Computed values

InSnTe [R-3m]
functional: r2SCAN+rVV10
unit cell volume (hexagonal axes): 647.5 Å³
number of atoms in the cell: 18

BaCoN [Pnma]
functional: r2SCAN
unit cell volume: 249.2 Å³
number of formula units Z: 4

Na2Mg5Si4O14 [P-1]
functional: r2SCAN+U
unit cell volume (Z = 1): 286.5 Å³
volume per atom: 11.46 Å³

Hf2Cd2N [P-3m1]
functional: r2SCAN
unit cell volume (5 atoms): 87.95 Å³
volume per atom: 17.59 Å³

TlTaS3 [Pnma]
functional: PBE
unit cell volume (20 atoms): 490.0 Å³

PdPbF6 [R-3m]
functional: MS0
unit cell volume (hexagonal axes, Z = 3): 323.8 Å³

SrHfO3 [R-3]
functional: PBEsol
unit cell volume (hexagonal axes): 436.9 Å³
number of formula units Z: 6

CsRbScAgF6 [R3]
functional: BEEF-vdW
remark: doubtful
unit cell volume (hexagonal axes, Z = 3): 581.8 Å³

Mn3CuF8 [P2/m]
functional: PBEsol
unit cell volume (12 atoms): 147.5 Å³

Ag2LiCl2Br [P3m1]
functional: PBEsol
unit cell volume: 120.5 Å³
number of formula units Z: 1

Sc6Zn2Al [Immm]
functional: r2SCAN
unit cell volume (36 atoms): 769.3 Å³

LuHI [R-3m]
functional: rVV10
unit cell volume (hexagonal axes): 397.0 Å³
number of atoms in the cell: 18